Calculated properties

Calculations on hole transport in ZrBaO3 [R-3c, #167] with HSE06+SOC yield a Seebeck coefficient at 900 K (doping 1e+18 per cm³) of 847 μV/K, a Seebeck coefficient at 900 K (doping 1e+19 per cm³) of 648 μV/K, a Seebeck coefficient at 900 K (doping 1e+20 per cm³) of 450 μV/K and a Seebeck coefficient at 900 K (doping 1e+21 per cm³) of 252 μV/K.
With HSE06+SOC, we obtain for hole transport in Zn2SrBaO2Te2 [P3m1, #156] a Seebeck coefficient at 900 K (doping 1e+18 per cm³) of 572 μV/K, a Seebeck coefficient at 900 K (doping 1e+19 per cm³) of 375 μV/K, a Seebeck coefficient at 900 K (doping 1e+20 per cm³) of 187 μV/K and a Seebeck coefficient at 900 K (doping 1e+21 per cm³) of 65 μV/K.
Calculations on free carriers (electrons) in Al3GaAs4 [P-43m, #215] with r²SCAN+SOC yield a Seebeck coefficient at 900 K (doping 1e+18 per cm³) of -504 μV/K, a Seebeck coefficient at 900 K (doping 1e+19 per cm³) of -319 μV/K and a Seebeck coefficient at 900 K (doping 1e+20 per cm³) of -192 μV/K.
With r²SCAN+SOC, we obtain for holes in Ba2GaSbO [P21/m] (remark: The undoped crystal's own electrons and holes change the coefficient by 10 μV/K or more up to 10¹⁹ per cm³ at 600 K and up to 10²⁰ at 900 K, and the second set's often at heavier doping and lower temperature too. Those values, of which some even have their sign reversed, hang on the gap, and on giving electrons and holes the same relaxation time. r2SCAN usually makes a gap too narrow. HSE06 gives these bands a gap of 0.51 eV) a Seebeck coefficient at 900 K (doping 1e+18 per cm³) of -80 μV/K, a Seebeck coefficient at 900 K (doping 1e+19 per cm³) of 77 μV/K, a Seebeck coefficient at 900 K (doping 1e+20 per cm³) of 238 μV/K and a Seebeck coefficient at 900 K (doping 1e+21 per cm³) of 74 μV/K.
With r²SCAN+SOC, we obtain for hole transport in LaBa2SbO6 [R-3, #148] a Seebeck coefficient at 900 K (doping 1e+18 per cm³) of 884 μV/K, a Seebeck coefficient at 900 K (doping 1e+19 per cm³) of 686 μV/K, a Seebeck coefficient at 900 K (doping 1e+20 per cm³) of 487 μV/K and a Seebeck coefficient at 900 K (doping 1e+21 per cm³) of 290 μV/K.
Calculations on hole transport in GaRh2Nb2Sb [I-42d, #122] with r²SCAN+SOC (remark: The undoped crystal's own electrons and holes change the coefficient by 10 μV/K or more up to 10¹⁸ per cm³ at 600 K and up to 10¹⁹ at 900 K, and the second set's often at heavier doping and lower temperature too. Those values, of which some even have their sign reversed, hang on the gap, and on giving electrons and holes the same relaxation time. HSE06 gives these bands a gap of 0.91 eV) yield a Seebeck coefficient at 900 K (doping 1e+18 per cm³) of -115 μV/K, a Seebeck coefficient at 900 K (doping 1e+19 per cm³) of 218 μV/K, a Seebeck coefficient at 900 K (doping 1e+20 per cm³) of 291 μV/K and a Seebeck coefficient at 900 K (doping 1e+21 per cm³) of 148 μV/K.
With r²SCAN+SOC, we obtain for free carriers (electrons) in ScAg2YO4 [P-3m1, #164] a Seebeck coefficient at 900 K (doping 1e+18 per cm³) of -594 μV/K, a Seebeck coefficient at 900 K (doping 1e+19 per cm³) of -397 μV/K and a Seebeck coefficient at 900 K (doping 1e+20 per cm³) of -206 μV/K.
Calculations on hole transport in chalcopyrite SnCdAs2 [I-42d, #122] with HSE06+SOC yield a Seebeck coefficient at 900 K (doping 1e+18 per cm³) of -78 μV/K, a Seebeck coefficient at 900 K (doping 1e+19 per cm³) of 299 μV/K, a Seebeck coefficient at 900 K (doping 1e+20 per cm³) of 231 μV/K and a Seebeck coefficient at 900 K (doping 1e+21 per cm³) of 104 μV/K.
With HSE06, we obtain for holes in Hf7TiO16 [P-1] a Seebeck coefficient at 900 K (doping 1e+18 per cm³) of 770 μV/K, a Seebeck coefficient at 900 K (doping 1e+19 per cm³) of 571 μV/K, a Seebeck coefficient at 900 K (doping 1e+20 per cm³) of 373 μV/K and a Seebeck coefficient at 900 K (doping 1e+21 per cm³) of 174 μV/K.
Calculations on hole transport in ReBa2LiN4 [P21/m, #11] with HSE06+SOC yield a Seebeck coefficient at 900 K (doping 1e+18 per cm³) of 802 μV/K, a Seebeck coefficient at 900 K (doping 1e+19 per cm³) of 603 μV/K, a Seebeck coefficient at 900 K (doping 1e+20 per cm³) of 405 μV/K and a Seebeck coefficient at 900 K (doping 1e+21 per cm³) of 206 μV/K.
Calculations on hole transport in Ga6Ca5O14 [Cmc21, #36] with r²SCAN+SOC (remark: The holes are so heavy that they may hop rather than move in bands, which the calculation assumes) yield a Seebeck coefficient at 900 K (doping 1e+18 per cm³) of 818 μV/K, a Seebeck coefficient at 900 K (doping 1e+19 per cm³) of 619 μV/K, a Seebeck coefficient at 900 K (doping 1e+20 per cm³) of 421 μV/K and a Seebeck coefficient at 900 K (doping 1e+21 per cm³) of 222 μV/K.
Calculations on hole transport in HfAlCuS4 [Imma, #74] with r²SCAN+SOC (remark: The undoped crystal's own electrons and holes change the coefficient by 10 μV/K or more up to 10¹⁹ per cm³ at 600 K and up to 10²⁰ at 900 K, and the second set's often at heavier doping and lower temperature too. Those values, of which some even have their sign reversed, hang on the gap, and on giving electrons and holes the same relaxation time. r2SCAN usually makes a gap too narrow. HSE06 gives these bands a gap of 1.08 eV) yield a Seebeck coefficient at 900 K (doping 1e+18 per cm³) of -58 μV/K, a Seebeck coefficient at 900 K (doping 1e+19 per cm³) of 125 μV/K, a Seebeck coefficient at 900 K (doping 1e+20 per cm³) of 310 μV/K and a Seebeck coefficient at 900 K (doping 1e+21 per cm³) of 138 μV/K.
Calculations on hole transport in K3Nb3O12B2 [P31m, #157] with r²SCAN+SOC (remark: The holes are so heavy that they may hop rather than move in bands, which the calculation assumes) yield a Seebeck coefficient at 900 K (doping 1e+18 per cm³) of 922 μV/K, a Seebeck coefficient at 900 K (doping 1e+19 per cm³) of 724 μV/K, a Seebeck coefficient at 900 K (doping 1e+20 per cm³) of 526 μV/K and a Seebeck coefficient at 900 K (doping 1e+21 per cm³) of 328 μV/K.
Calculations on holes in Rb5SiO4(OH) [C2/m] with HSE06+SOC (remark: The holes are so heavy that they may hop rather than move in bands, which the calculation assumes) yield a Seebeck coefficient at 900 K (doping 1e+18 per cm³) of 838 μV/K, a Seebeck coefficient at 900 K (doping 1e+19 per cm³) of 640 μV/K, a Seebeck coefficient at 900 K (doping 1e+20 per cm³) of 441 μV/K and a Seebeck coefficient at 900 K (doping 1e+21 per cm³) of 241 μV/K.
Calculations on free carriers (electrons) in InAuO2 [R-3m, #166] with r²SCAN+SOC (remark: The undoped crystal's own electrons and holes change the coefficient by 10 μV/K or more up to 10¹⁸ per cm³ at 300 K, up to 10¹⁹ at 600 K and up to 10²⁰ at 900 K, and the second set's often at heavier doping and lower temperature too. Those values, of which some even have their sign reversed, hang on the gap, and on giving electrons and holes the same relaxation time. r2SCAN usually makes a gap too narrow. HSE06 gives these bands a gap of 0.95 eV) yield a Seebeck coefficient at 900 K (doping 1e+18 per cm³) of 10 μV/K, a Seebeck coefficient at 900 K (doping 1e+19 per cm³) of -10 μV/K and a Seebeck coefficient at 900 K (doping 1e+20 per cm³) of -108 μV/K.
Calculations on free carriers (electrons) in hexagonal Laves phase Al2Hf with HSE06+SOC yield a Seebeck coefficient at 900 K (doping 1e+21 per cm³) of -34 μV/K.
With r²SCAN+SOC, we obtain for free carriers (electrons) in AlSb [P42/mnm, #136] (remark: The undoped crystal's own electrons and holes change the coefficient by 10 μV/K or more up to 10¹⁸ per cm³ at 900 K, and the second set's often at heavier doping and lower temperature too. Those values hang on the gap, and on giving electrons and holes the same relaxation time. r2SCAN usually makes a gap too narrow. HSE06 gives these bands a gap of 1.12 eV) a Seebeck coefficient at 900 K (doping 1e+18 per cm³) of -555 μV/K, a Seebeck coefficient at 900 K (doping 1e+19 per cm³) of -378 μV/K, a Seebeck coefficient at 900 K (doping 1e+20 per cm³) of -210 μV/K and a Seebeck coefficient at 900 K (doping 1e+21 per cm³) of -115 μV/K.
With HSE06+SOC, we obtain for hole transport in Nb2CaO4 [Pbcm, #57] a Seebeck coefficient at 900 K (doping 1e+18 per cm³) of 592 μV/K, a Seebeck coefficient at 900 K (doping 1e+19 per cm³) of 395 μV/K, a Seebeck coefficient at 900 K (doping 1e+20 per cm³) of 207 μV/K and a Seebeck coefficient at 900 K (doping 1e+21 per cm³) of 78 μV/K.
Calculations on electrons in CaSi2B2O8 [P-1] with HSE06+SOC yield a Seebeck coefficient at 900 K (doping 1e+18 per cm³) of -658 μV/K, a Seebeck coefficient at 900 K (doping 1e+19 per cm³) of -460 μV/K, a Seebeck coefficient at 900 K (doping 1e+20 per cm³) of -270 μV/K and a Seebeck coefficient at 900 K (doping 1e+21 per cm³) of -113 μV/K.
With r²SCAN+SOC, we obtain for hole transport in IrNbSi [Pnma, #62] (remark: The undoped crystal's own electrons and holes change the coefficient by 10 μV/K or more up to 10²¹ per cm³ at 300 K, up to 10²¹ at 600 K and up to 10²¹ at 900 K, and the second set's often at heavier doping and lower temperature too. Those values, of which some even have their sign reversed, hang on the overlap, and on giving electrons and holes the same relaxation time. HSE06 gives these bands no gap) a Seebeck coefficient at 900 K (doping 1e+18 per cm³) of -4 μV/K, a Seebeck coefficient at 900 K (doping 1e+19 per cm³) of -4 μV/K, a Seebeck coefficient at 900 K (doping 1e+20 per cm³) of -3 μV/K and a Seebeck coefficient at 900 K (doping 1e+21 per cm³) of 4 μV/K.
Calculations on hole transport in Ga4HgAs4Se [R3m, #160] with HSE06+SOC yield a Seebeck coefficient at 900 K (doping 1e+18 per cm³) of 570 μV/K, a Seebeck coefficient at 900 K (doping 1e+19 per cm³) of 391 μV/K, a Seebeck coefficient at 900 K (doping 1e+20 per cm³) of 213 μV/K and a Seebeck coefficient at 900 K (doping 1e+21 per cm³) of 96 μV/K.
Calculations on free carriers (electrons) in Ag3RbS2 [C2/m, #12] with HSE06+SOC yield a Seebeck coefficient at 900 K (doping 1e+19 per cm³) of -285 μV/K and a Seebeck coefficient at 900 K (doping 1e+20 per cm³) of -120 μV/K.
With r²SCAN+SOC, we obtain for free carriers (electrons) in InRh2Nb2Sb [I-42d, #122] (remark: The undoped crystal's own electrons and holes change the coefficient by 10 μV/K or more up to 10¹⁸ per cm³ at 600 K and up to 10¹⁹ at 900 K, and the second set's often at heavier doping and lower temperature too. Those values hang on the gap, and on giving electrons and holes the same relaxation time. HSE06 gives these bands a gap of 0.82 eV) a Seebeck coefficient at 900 K (doping 1e+18 per cm³) of -74 μV/K, a Seebeck coefficient at 900 K (doping 1e+19 per cm³) of -280 μV/K, a Seebeck coefficient at 900 K (doping 1e+20 per cm³) of -226 μV/K and a Seebeck coefficient at 900 K (doping 1e+21 per cm³) of -82 μV/K.
Calculations on holes in ZnInGaTe4 [I-4] with HSE06+SOC yield a Seebeck coefficient at 900 K (doping 1e+18 per cm³) of 630 μV/K, a Seebeck coefficient at 900 K (doping 1e+19 per cm³) of 434 μV/K, a Seebeck coefficient at 900 K (doping 1e+20 per cm³) of 248 μV/K and a Seebeck coefficient at 900 K (doping 1e+21 per cm³) of 97 μV/K.
Calculations on holes in Ag2AlBSe4 [I-4] with r²SCAN+SOC yield a Seebeck coefficient at 900 K (doping 1e+18 per cm³) of 784 μV/K, a Seebeck coefficient at 900 K (doping 1e+19 per cm³) of 586 μV/K, a Seebeck coefficient at 900 K (doping 1e+20 per cm³) of 388 μV/K and a Seebeck coefficient at 900 K (doping 1e+21 per cm³) of 194 μV/K.
Calculations on electrons in ScHCl [R-3m] with HSE06+SOC yield a Seebeck coefficient at 900 K (doping 1e+18 per cm³) of -33 μV/K, a Seebeck coefficient at 900 K (doping 1e+19 per cm³) of -33 μV/K, a Seebeck coefficient at 900 K (doping 1e+20 per cm³) of -37 μV/K and a Seebeck coefficient at 900 K (doping 1e+21 per cm³) of -60 μV/K.
Calculations on free carriers (electrons) in AlYO3 perovskite with r²SCAN+SOC yield a Seebeck coefficient at 900 K (doping 1e+18 per cm³) of -772 μV/K, a Seebeck coefficient at 900 K (doping 1e+19 per cm³) of -574 μV/K, a Seebeck coefficient at 900 K (doping 1e+20 per cm³) of -377 μV/K and a Seebeck coefficient at 900 K (doping 1e+21 per cm³) of -192 μV/K.
With r²SCAN+SOC, we obtain for free carriers (electrons) in Cu2YLaO2S2 [P4mm, #99] a Seebeck coefficient at 900 K (doping 1e+18 per cm³) of -611 μV/K, a Seebeck coefficient at 900 K (doping 1e+19 per cm³) of -416 μV/K, a Seebeck coefficient at 900 K (doping 1e+20 per cm³) of -237 μV/K and a Seebeck coefficient at 900 K (doping 1e+21 per cm³) of -101 μV/K.